Calculated properties

Re3SnS4Te4 (R3m), P at the S position (PS) (next to 3 Re), 1 in 16 by r2SCAN+D3(BJ) -> density of states within about 0.4 eV of the Fermi energy 0.400 states/eV per atom
ScOsGe (P-62m), neutral H interstitial, 27-atom cell by r2SCAN+SOC -> density of states within about 0.4 eV of the Fermi energy 0.278 states/eV per atom
TaMo (I4/mmm), Nb substituting for Ta (8-fold site), 1 in 16 by HSE06 -> density of states within about 0.4 eV of the Fermi energy 0.538 states/eV per atom
intermetallic CaMgTl2Al (F222) by SOGGA11 -> density of states within about 0.4 eV of the Fermi energy 0.274 states/eV per atom